{"compound": "La2MgAg2", "space_group": "P4/mbm", "method": "DFT (r2SCAN)", "⟨q_Bader⟩(La) [e]": 1.31, "⟨q_Bader⟩(Mg) [e]": 0.56, "⟨q_Bader⟩(Ag) [e]": -1.59}
{"compound": "Ca2IrSb2", "space_group": "C2/m", "method": "r2SCAN+rVV10", "⟨q_Bader⟩(Ca) [e]": 1.38, "⟨q_Bader⟩(Ir) [e]": -1.51, "⟨q_Bader⟩(Sb) [e]": -0.63}
{"compound": "AuGeSi", "space_group": "Pmm2", "method": "DFT (r2SCAN)", "⟨q_Bader⟩(Au) [e]": -0.55, "⟨q_Bader⟩(Ge) [e]": 0.08, "⟨q_Bader⟩(Si) [e]": 0.47}
{"compound": "Cu6Zn2Sn", "space_group": "C2/m", "method": "DFT (r2SCAN)", "⟨q_Bader⟩(Cu) [e]": -0.08, "⟨q_Bader⟩(Zn) [e]": 0.21, "⟨q_Bader⟩(Sn) [e]": 0.07}
{"compound": "Rb12KO7", "space_group": "R-3", "method": "r2SCAN+rVV10", "⟨q_Bader⟩(Rb) [e]": 0.75, "⟨q_Bader⟩(K) [e]": 0.81, "⟨q_Bader⟩(O) [e]": -1.40}
{"compound": "HfCu6Zn5", "space_group": "Cmmm", "method": "DFT (r2SCAN)", "⟨q_Bader⟩(Hf) [e]": 1.49, "⟨q_Bader⟩(Cu) [e]": -0.34, "⟨q_Bader⟩(Zn) [e]": 0.11}
{"compound": "CsAgTe3", "space_group": "C2/c", "method": "r2SCAN+rVV10", "⟨q_Bader⟩(Cs) [e]": 0.77, "⟨q_Bader⟩(Ag) [e]": 0.09, "⟨q_Bader⟩(Te) [e]": -0.29}
{"compound": "Na4CuIn3O8", "space_group": "C2/m", "method": "DFT (r2SCAN)", "⟨q_Bader⟩(Na) [e]": 0.87, "⟨q_Bader⟩(Cu) [e]": 1.27, "⟨q_Bader⟩(In) [e]": 1.88, "⟨q_Bader⟩(O) [e]": -1.30}
{"compound": "Ba4CaCu2Fe4F28", "space_group": "C2", "method": "r2SCAN+U", "⟨q_Bader⟩(Ba) [e]": 1.77, "⟨q_Bader⟩(Ca) [e]": 1.71, "⟨q_Bader⟩(Cu) [e]": 1.68, "⟨q_Bader⟩(Fe) [e]": 2.13, "⟨q_Bader⟩(F) [e]": -0.74}
{"compound": "Pd3Pb2As", "space_group": "Cmc21", "method": "DFT (r2SCAN)", "⟨q_Bader⟩(Pd) [e]": -0.29, "⟨q_Bader⟩(Pb) [e]": 0.46, "⟨q_Bader⟩(As) [e]": -0.05}
{"compound": "anti-bixbyite trimagnesium diarsenide", "method": "DFT (r2SCAN)", "⟨q_Bader⟩(Mg) [e]": 1.61, "⟨q_Bader⟩(As) [e]": -2.42}
{"compound": "Ta8Ir", "space_group": "I4/mmm", "method": "DFT (r2SCAN)", "⟨q_Bader⟩(Ta) [e]": 0.23, "⟨q_Bader⟩(Ir) [e]": -1.80}